Calculated properties

1. Al<sub>x</sub>Ga<sub>1−x</sub>N (x = 0.5)/In<sub>0.25</sub>Al<sub>0.6875</sub>Ga<sub>0.0625</sub>N heterostructure, (0001) orientation, at the in-plane lattice constant of GaN: HSE06 + SOC calculated band gap E<sub>g</sub> of Al<sub>0.5</sub>Ga<sub>0.5</sub>N 4.121 eV, calculated band gap E<sub>g</sub> of In<sub>0.25</sub>Al<sub>0.6875</sub>Ga<sub>0.0625</sub>N 3.495 eV